DFT-r2SCAN run on Ce4OS6 in P63mc, no. 186 finished: number of electrons in occupied 3p states per S atom = 4.5, occupied S 3p band centre relative to E_F = -2.51 eV